Ca₄SnS₅ (I4/mmm, #139) / HSE06 hybrid DFT / calculated direct gap Eg^dir 0.76 eV / density ρ 3.11 g/cm³ / decomposition energy ΔEd (compound minus competing phases) 26 meV/atom
B2 WMo (Pm-3m), (110) surface, ending in WMo over WMo / r2SCAN meta-GGA / surface formation energy 3.3 J/m²
CoSb₂O₆ (P3̄1m, #162) / r2SCAN+U / bulk modulus divided by modulus of rigidity 2.19 / vl 6.05 km/s / S-wave velocity VS 3.22 km/s / average sound speed v_avg 3.60 km/s / θD 473 K / minimum lattice thermal conductivity κ_min 1.4 W/(m·K)
Hf2CoRhBi2 (Pm) / r2SCAN meta-GGA / hull distance 10 meV/atom / E_coh per atom 5.10 eV per atom / density ρ 12.62 g/cm³ / heat of formation with spin-orbit effects included -0.472 eV per atom
Mn₂CoIr (I4̄m2, #119) / r2SCAN meta-GGA / net magnetization 0.5 μB/atom
FrAlS2 (C2/c) / HSE06 hybrid DFT / calculated electronic band gap 4.2 eV
Ti₄TaBi (P1̄, #2) / r2SCAN meta-GGA / saturation magnetization 0.20 T / spin polarisation at the Fermi level 5 %
ordered BeSe₀.₂₅Te₀.₇₅ (P4̄m2, #115), at 4 GPa / GFN1-xTB (tight binding) / lowest ω_opt(Γ) (< 0 if imaginary) 94.66 1/cm
LaSeF (P63/mmc), at 300 K / r2SCAN meta-GGA / κ_lat (a axis) 5.3 W/(m·K) / κL along b 5.3 W/(m·K) / c-axis phonon thermal conductivity kph 4.9 W/(m·K)
hexagonal BN, substitutional Be impurity at the B site / DD-RSH-CAM (remark: further charges may be stable) / spectral width of the emission at T = 300 K (e⁻ capture, initial q = 0) 0.70 eV
CsSbF₆ (R3̄, #148), F vacancy / HSE06 hybrid DFT / (+1/0) level relative to the valence band maximum 4.45 eV / (+1/0) level's depth below the conduction band minimum 3.40 eV / (0/-1) level relative to the valence band maximum 5.83 eV / (0/-1) level's depth below the conduction band minimum 2.02 eV
LiAm(CO₃)₂ (C2/c, #15) / r2SCAN meta-GGA / americium site moment 5.60 Bohr magnetons
Sr₃NiScO₆ (C2/c, #15) / r2SCAN+U / heat of formation -2.9 eV per atom
Ca₅CuZn₄ (P4/mmm, #123) / r2SCAN meta-GGA (remark: metallic, and in good metals electrons carry most of the heat) / bulk modulus divided by modulus of rigidity 1.70 / vl 4.28 km/s / S-wave velocity VS 2.46 km/s / average sound speed v_avg 2.73 km/s / θD 282 K / minimum lattice thermal conductivity κ_min 0.62 W/(m·K)
TbCr₄Al₈ (I4/mmm, #139) / r2SCAN meta-GGA (remark: metallic, and in good metals electrons carry most of the heat) / bulk modulus divided by modulus of rigidity 1.13 / vl 6.82 km/s / S-wave velocity VS 4.34 km/s / average sound speed v_avg 4.77 km/s / θD 561 K / minimum lattice thermal conductivity κ_min 1.3 W/(m·K)
Pb₅Se₅O (C2/m, #12) / MS-PBEl (remark: doubtful: it includes the strain energy of another functional's geometry) / heat of formation -0.3 eV per atom
V₂WO₈ (Cm, #8) / r2SCAN meta-GGA (remark: without LO-TO splitting) / ω_max(Γ) 1019 1/cm
murdochite-type Mg₆MnO₈, +1% uniaxial strain along [001] / BEEF-vdW / net magnetization 0.2 μB/atom
Ti2Pd2AlSb (I-42d), Ti vacancy / r2SCAN with HSE06 band edges (remark: further charges may be stable) / E_ZPL (electron capture, initial charge 0) 0.46 eV / lattice relaxation energy for electron capture by the 0 charge state 0.05 eV / PL band maximum ħω_max for radiative capture of a CBM electron in charge state 0 0.41 eV / spectral width of the emission at T = 300 K (e⁻ capture, initial q = 0) 0.13 eV
HoPdBi (F4̄3m, #216), Ho vacancy, in the growth that favours it most / r2SCAN with HSE06 band edges / defect formation energy of the 0 charge state for EF at the valence band edge 0.96 eV / defect formation energy of the -1 charge state for EF at the valence band edge 0.97 eV / defect formation energy of the -2 charge state for EF at the valence band edge 1.00 eV / defect formation energy of the -3 charge state for EF at the valence band edge 1.07 eV
Sr₂TaO₄ (I4/mmm, #139), neutral O vacancy (next to 1 Ta), 35-atom cell / DFT (PBEsol) / density of states N(E) averaged over approximately EF ± 0.4 eV 0.275 states/eV per atom
LiZr₂(PO₄)₃ (R3̄c, #167) / r2SCAN meta-GGA / heat of formation -2.9 eV per atom
ordered Ge₀.₄₃₇₅Si₀.₅₆₂₅ (Pm, #6) / r2SCAN meta-GGA / bulk modulus divided by modulus of rigidity 1.35 / vl 6.78 km/s / S-wave velocity VS 4.14 km/s / average sound speed v_avg 4.57 km/s / θD 491 K / minimum lattice thermal conductivity κ_min 1.1 W/(m·K)
GdCu2ScO2Se2 (P4mm) / r2SCAN meta-GGA / me* (DOS) 1.9 m_0 / CB effective density of states at 300 K 6.8e+19 cm⁻³ / energy of the next same-spin conduction band above the lowest conduction band 0.24 eV / effective mass of a hole (m*h) 0.81 m_0 / valence band DOS mass 2.8 m_0 / 300 K effective density of valence-band states NV 1.2e+20 cm⁻³
CdGaSbS (R3m, #160), Ga vacancy / r2SCAN+rVV10 with HSE06 band edges (remark: further charges may be stable) / zero-phonon line (ZPL) for hole capture at q = -2 0.67 eV / relaxation energy E_rel (hole capture, initial charge -2) 0.17 eV / average phonon energy for hole capture in charge state -2 18 meV / lower bound on the electron–phonon coupling strength (Huang–Rhys S) for hole capture at defect charge -2 9.4 / classical activation barrier to radiationless hole capture at a centre of charge -2 0.39 eV / PL peak position for radiative hole capture by the -2 charge state 0.51 eV
Ni6OF11 (Amm2) / r2SCAN+U / hole mass parallel to the c-axis 1.5 m_0 / a-axis hole effective mass 1.5 m_0
antifluorite Li₂S (Fm3̄m, #225), (110) slab, 4.0 Å film / DFT (PBEsol) / VBM depth below vacuum 5.2 eV
Na₂PtS₃ (C2/m, #12) / r2SCAN meta-GGA / electron effective mass along an axis tilted 9 degrees from [101] 0.56 m_0 / electron effective mass along the b axis 1.2 m_0 / electron effective mass along an axis tilted 13 degrees from [101̄] 2.3 m_0
MoFe₅ (F4̄3m, #216) / r2SCAN meta-GGA / electric field gradient Vzz at Mo 0.00 ×10²¹ V/m²
NaLi2Bi3S6 (C2/m) / r2SCAN meta-GGA / hole effective mass mh* at 14° from [100] 1.0 m_0 / hole effective mass at 14° from the normal to the ab plane 1.6 m_0 / effective mass of holes in the b direction 2.0 m_0
Ba(PF6)2 (P1) / r2SCAN+rVV10 / bulk modulus divided by modulus of rigidity 2.25 / vl 3.01 km/s / S-wave velocity VS 1.59 km/s / average sound speed v_avg 1.78 km/s / θD 224 K / minimum lattice thermal conductivity κ_min 0.62 W/(m·K)
Sc₄ZrAg (P4/mmm, #123) / r2SCAN meta-GGA / lattice parameter a 3.240 Å / lattice parameter c 13.19 Å / density ρ 4.544 g/cm³ / mean NN distance 3.078 Å / min. Zr–1NN distance 3.203 Å / longest Zr–neighbour distance in the first coordination sphere 3.240 Å